* GaRuZn (space group Cmcm): PBEsol cell volume per atom 14 Å³/atom
* Er2PdAg (space group P4/mmm): r2SCAN cell volume per atom 22 Å³/atom
* Cu4Co4Ru (space group I4/mmm): HSE06 cell volume per atom 12 Å³/atom
* SnBi2ZnO6 (space group R3): PBEsol cell volume per atom 13 Å³/atom